P63/mmc GaSe(0001) on P-3m1 SrZn2As2(0001) was studied in r²SCAN+rVV10, where its work of separation equals 0.295 J/m², its shortest distance across equals 3.06 Å and its interface dipole equals -0.299 eV.

Within r²SCAN+rVV10, cubic Pd(111) on a hexagonal TiSe(10-10) substrate is found to have a work of separation of 2.68 J/m², a shortest distance across of 2.36 Å and a contact potential of 1.32 eV.

Within r²SCAN+rVV10, tetragonal Co2B(110) on a hexagonal PrBr3(11-20) substrate (remark: this method failed a lab check: work of separation) is found to have a work of separation of 0.60 J/m².

Within r²SCAN+rVV10, cubic Al(100) on a hexagonal Ti2GaN(10-11) substrate is found to have a work of separation of 2.53 J/m², a shortest distance across of 2.07 Å and a contact potential of 0.41 eV.

Within r²SCAN+rVV10, cubic Ta(110) on a hexagonal La(0001) substrate is found to have a work of separation of 2.85 J/m², a shortest distance across of 3.00 Å and a contact potential of 1.60 eV.

Within r²SCAN+rVV10, hexagonal Ti(10-10) on a monoclinic CaTiSiO5(100) substrate (remark: this method failed a lab check: work of separation) is found to have a work of separation of 2.14 J/m².

Fd-3m C(100) on C2/c Nb2O5(111) was studied in r²SCAN+rVV10, where its work of separation equals 1.36 J/m², its shortest distance across equals 1.38 Å and its interface dipole equals 0.68 eV.

Within r²SCAN+rVV10, Cr(110) deposited on ZrSiO4(100) (zircon structure) (remark: this method failed a lab check: a work of adhesion's change between two substrates) is found to have a work of separation of 1.42 J/m², a work of adhesion (at most twice the metal's surface energy) of 1.42 J/m² and a contact angle of 123 degrees.

Within r²SCAN+rVV10, rhombohedral GeTe(11-20) on a TiO2(110) (P4_2/mnm) substrate is found to have a work of separation of 0.38 J/m², a shortest distance across of 1.91 Å and an interface dipole of -0.25 eV.

P63/mmc WS2(0001) on P63/mmc MoS2(0001) was studied in r²SCAN+rVV10, where its work of separation equals 0.368 J/m², its shortest distance across equals 3.56 Å and its interface dipole equals -0.0374 eV.

monoclinic NbSe3(001) on an orthorhombic TiSi(001) substrate, lattice match 3 was studied in r²SCAN+rVV10, where its work of separation equals 1.38 J/m², its shortest distance across equals 2.32 Å and its contact potential equals 0.520 eV.

Within r²SCAN+rVV10, rhombohedral BaSiF6(10-10) on a tetragonal Sr4P2O(001) substrate is found to have a work of separation of 0.464 J/m², a shortest distance across of 2.44 Å and an interface dipole of 0.569 eV.

cubic InSb(111)A on a rhombohedral Sr3V2O8(0001) substrate was studied in r²SCAN+rVV10, where its work of separation equals 0.66 J/m² and its shortest distance across equals 2.32 Å.

Within r²SCAN+rVV10, 4H SiC(11-20) on a tetragonal TlAlF4(001) substrate is found to have a work of separation of 0.395 J/m², a shortest distance across of 2.78 Å and an interface dipole of 0.828 eV.

cubic Cr(100) on a tetragonal Ta2B(211) substrate, lattice match 2 was studied in r²SCAN+rVV10, where its work of separation equals 3.54 J/m², its shortest distance across equals 2.26 Å and its contact potential equals -0.763 eV.

Within r²SCAN+rVV10, TiAl(101) deposited on Sn-terminated Ti2SnC(0001) (211 MAX structure) is found to have a work of separation of 2.74 J/m², a work of adhesion (at most twice the metal's surface energy) of 2.74 J/m², a contact angle of 70 degrees and a spacing of 2.51 Å.